Calculated properties

crystal	space group	experiment	functional	result
C12H6O2S2	P21/c	-	r2SCAN+rVV10	band gap pressure coefficient -123 meV/GPa; calculated hydrostatic deformation potential of the gap (dE_g/dlnV) 1.53 eV; calculated V(∂Eg^dir/∂V) 1.51 eV; modulus of hydrostatic compression 12.5 GPa
Au3AsS3	R3c	-	DFT-r2SCAN	band gap pressure coefficient -52.9 meV/GPa; calculated hydrostatic deformation potential of the gap (dE_g/dlnV) 1.85 eV; calculated V(∂Eg^dir/∂V) 0.76 eV; modulus of hydrostatic compression 35.0 GPa
NaReH2Cl8	P-1	-	r2SCAN+rVV10	band gap pressure coefficient -31.7 meV/GPa; calculated hydrostatic deformation potential of the gap (dE_g/dlnV) 0.38 eV; calculated V(∂Eg^dir/∂V) 0.26 eV; d ln μ/d ln V of the magnetic moment μ 0.01; modulus of hydrostatic compression 12.1 GPa
alpha-V2O5	-	bulk modulus = 50 GPa	r2SCAN+rVV10	band gap pressure coefficient -92.1 meV/GPa; calculated hydrostatic deformation potential of the gap (dE_g/dlnV) 4.40 eV; calculated V(∂Eg^dir/∂V) 2.40 eV; modulus of hydrostatic compression 47.8 GPa
Y2Mo3O12	P-421m	-	DFT-r2SCAN	band gap pressure coefficient 9.5 meV/GPa; calculated hydrostatic deformation potential of the gap (dE_g/dlnV) -0.63 eV; calculated V(∂Eg^dir/∂V) -0.65 eV; modulus of hydrostatic compression 65.9 GPa
La2AgGaS5	Cmc21	-	DFT-r2SCAN	band gap pressure coefficient -21.0 meV/GPa; calculated hydrostatic deformation potential of the gap (dE_g/dlnV) 1.35 eV; calculated V(∂Eg^dir/∂V) 1.61 eV; modulus of hydrostatic compression 64.2 GPa
C6H6N4	P2_1/c	-	r2SCAN+rVV10	band gap pressure coefficient -149 meV/GPa; calculated hydrostatic deformation potential of the gap (dE_g/dlnV) 1.68 eV; calculated V(∂Eg^dir/∂V) 1.50 eV; modulus of hydrostatic compression 11.3 GPa
K3Co(CN)6	P21/c	-	DFT-r2SCAN	band gap pressure coefficient 36.8 meV/GPa; calculated hydrostatic deformation potential of the gap (dE_g/dlnV) -0.70 eV; calculated V(∂Eg^dir/∂V) -0.74 eV; modulus of hydrostatic compression 19.2 GPa
NiSc7Br12	R-3	-	r2SCAN+rVV10	band gap pressure coefficient -14.8 meV/GPa; calculated hydrostatic deformation potential of the gap (dE_g/dlnV) 0.47 eV; calculated V(∂Eg^dir/∂V) -0.57 eV; d ln μ/d ln V of the magnetic moment μ 0.02; modulus of hydrostatic compression 32.0 GPa